First-principles data

Hf2Zn2C (R-3m) by DFT-r2SCAN => hull distance 172 meV per atom, cohesive energy of the solid 5.09 eV atom⁻¹, Fermi-level density of states 0.29 per eV per atom, band-structure Sommerfeld coefficient γ_band 3.35 mJ/(mol K²), mass per unit volume 10.3 g/cm3, ΔEf with SOC -0.436 eV atom⁻¹
amorphous Ge18Se70Te12 by r2SCAN+rVV10 (remark: a learned potential made the glass) => phonon entropy at room temperature 5.14 k_B per atom, zero-point energy (ZPE) 25.9 meV per atom
orthorhombic Ca₃Ga₈Al₃ (Immm, no. 71) by DFT-r2SCAN => hull distance 47 meV per atom, cohesive energy of the solid 3.22 eV atom⁻¹, Fermi-level density of states 0.31 per eV per atom, band-structure Sommerfeld coefficient γ_band 10.2 mJ/(mol K²), mass per unit volume 4.66 g/cm3
orthorhombic AuSnIrS₃ (Cmcm, no. 63) by DFT-r2SCAN => hull distance 84 meV per atom, cohesive energy of the solid 4.15 eV atom⁻¹, Fermi-level density of states 0.30 per eV per atom, band-structure Sommerfeld coefficient γ_band 4.20 mJ/(mol K²), mass per unit volume 8.12 g/cm3, ΔEf with SOC -0.368 eV atom⁻¹
cubic CaLaAu₂ (Fm3̄m, no. 225) by DFT-r2SCAN => hull distance 17 meV per atom, cohesive energy of the solid 4.08 eV atom⁻¹, Fermi-level density of states 0.70 per eV per atom, band-structure Sommerfeld coefficient γ_band 6.60 mJ/(mol K²), mass per unit volume 9.44 g/cm3, ΔEf with SOC -0.876 eV atom⁻¹
In5SnBi4 (P4/mmm) by r2SCAN+rVV10 => hull distance 117 meV per atom, cohesive energy of the solid 2.60 eV atom⁻¹, Fermi-level density of states 0.52 per eV per atom, band-structure Sommerfeld coefficient γ_band 12.3 mJ/(mol K²), mass per unit volume 8.85 g/cm3, ΔEf with SOC 0.079 eV atom⁻¹
trigonal Ge₃TeSe₂ (P3m1, no. 156) by r2SCAN+rVV10 => heat capacity Cv at 50 K 70.8 J/(mol K), heat capacity Cv at 100 K 118.8 J/(mol K), heat capacity Cv at 200 K 140.4 J/(mol K), heat capacity Cv at 298 K 145.2 J/(mol K), heat capacity Cv at 600 K 148.8 J/(mol K), heat capacity Cv at 1000 K 149.4 J/(mol K)
FePd6Ga (P4/mmm) by DFT-r2SCAN => hull distance 35 meV per atom, cohesive energy of the solid 4.32 eV atom⁻¹, Fermi-level density of states 0.67 per eV per atom, band-structure Sommerfeld coefficient γ_band 12.64 mJ/(mol K²), mass per unit volume 10.92 g/cm3
tetragonal BaTi₂P₂O (P4/mmm, no. 123) by DFT-r2SCAN => hull distance 46 meV per atom, cohesive energy of the solid 5.35 eV atom⁻¹, Fermi-level density of states 0.22 per eV per atom, band-structure Sommerfeld coefficient γ_band 3.12 mJ/(mol K²), mass per unit volume 4.52 g/cm3
tetragonal Mg₂ZnAl₉ (P4/mmm, no. 123) by DFT-r2SCAN => hull distance 53 meV per atom, cohesive energy of the solid 3.07 eV atom⁻¹, Fermi-level density of states 0.36 per eV per atom, band-structure Sommerfeld coefficient γ_band 10.3 mJ/(mol K²), mass per unit volume 2.95 g/cm3
monoclinic TiSCl (C2/m, no. 12) by PBEsol+DMFT => electronic specific heat coefficient 9.306 mJ/(mol K²)
K2Co(H2P2O7)2·2H2O (P-1) by r2SCAN+U => S_vib(50 K) 50 J/(mol K), S_vib(100 K) 149 J/(mol K), S_vib(200 K) 332 J/(mol K), S_vib(298 K) 480 J/(mol K), S_vib(600 K) 837 J/(mol K), S_vib(1000 K) 1159 J/(mol K)